Computed values

CdSbO2I (P2_1/m) by PBEsol → unit cell volume (10 atoms) 204.3 Å³
LuO (P63/mmc) by PBEsol → cell volume (4 atoms) 50.97 Å³, volume per atom 12.74 Å³
NiCu (Pm-3m) by r2SCAN → unit-cell volume (2 atoms) 21.89 Å³
Ti3HfSi4 (Pmmm) by PET-OMAD-S (machine-learned potential) → cell volume V 119.5 Å³, number of formula units Z 1
TaPt2 (Immm) by r2SCAN → unit-cell volume (Z = 2) 95.08 Å³
alpha′-FeCo by PW91 → cell volume V 23.11 Å³, number of formula units Z 1, volume per atom 11.56 Å³
Sn3Si (Pmma) by HSE06 → unit cell volume 247.4 Å³, number of formula units Z 2, volume per atom 30.93 Å³
Fe5Ga (Cmmm) by r2SCAN → cell volume 145.0 Å³, number of atoms in the cell 12, volume per atom 12.08 Å³
Mg4TiSiO8 (F-43m) by PBEsol → unit cell volume 559.2 Å³, number of formula units Z 4, volume per atom 9.986 Å³
LaTi2Rh2 (I4/mmm) by r2SCAN → cell volume 199.3 Å³, number of formula units Z 2
NiGe (C2/m) by SCAN+rVV10 → cell volume V 105.3 Å³, number of atoms in the cell 8
In2AlN3 (Cmc21) by r2SCAN → cell volume (24 atoms) 326.2 Å³, volume per atom 13.59 Å³
Ge7C (Amm2) by PW91 → volume of the conventional unit cell 336.3 Å³, number of formula units Z 2, volume per atom 21.02 Å³
IrCo3Ni (Imm2) by PBEsol → volume of the unit cell (Z = 2) 111.8 Å³, volume per atom 11.18 Å³
PtCu (I4_1/amd) by MACE-MPA-0 (machine-learned potential) → volume of the conventional unit cell 111.0 Å³, number of atoms in the cell 8
CsKLi2O2 (Cm) by r2SCAN+D3(BJ) → cell volume V 209.1 Å³, number of formula units Z 2
Cs2Pb2Cl3Br3 (Pmmm) by PBEsol → unit cell volume 379.5 Å³, number of formula units Z 1
ordered CoNiGe0.5Si1.5 (Pm) by AM05 → unit cell volume (8 atoms) 95.17 Å³
Ti3WRu3Co (P4mm) by CHGNet 0.3.0 (machine-learned potential) → unit cell volume (8 atoms) 115.3 Å³
HfNb3 (P4/mmm) by PET-OMat-S (machine-learned potential) → volume of the unit cell 77.21 Å³, number of formula units Z 1
BaLiTeF (P4/nmm) by SevenNet-l3i5+D3(BJ) (machine-learned potential) → cell volume 193.1 Å³, number of atoms in the cell 8
Ti2N2S (I4/mmm) by PBEsol → cell volume V (10 atoms) 164.0 Å³, volume per atom 16.40 Å³
Mg2LiIr3In2 (P-4m2) by PBE → unit cell volume 130.6 Å³, number of atoms in the cell 8
Zr6ON (R-3) by r2SCAN → unit cell volume (hexagonal axes) 435.1 Å³, number of atoms in the cell 24, volume per atom 18.13 Å³
Ba2Cu5Zn12 (R-3m) by r2SCAN → conventional cell volume (hexagonal axes) 939.9 Å³, number of formula units Z 3
δ-BiB3O6 by r2SCAN → cell volume V (40 atoms) 356.0 Å³
zinc-blende InAs (F-43m) by SevenNet-l3i5 (machine-learned potential) → cell volume 237.4 Å³, number of atoms in the cell 8
Be3HgS4 (P-43m) by SevenNet-0 (machine-learned potential) → volume of the unit cell (Z = 1) 139.4 Å³
ScZr3N5 (Cm) by r2SCAN → cell volume (18 atoms) 240.3 Å³, volume per atom 13.35 Å³
CaMgV4O10 (Amm2) by MACE-MPA-0 (machine-learned potential) → unit-cell volume 450.4 Å³, number of atoms in the cell 32, volume per atom 14.07 Å³
Nb3Mo2WC2N4 (Cm) by HSE12s → unit cell volume 247.7 Å³, number of atoms in the cell 24
MgAl6Si4 (R-3c) by r2SCAN → volume of the conventional unit cell (hexagonal axes, 66 atoms) 1158 Å³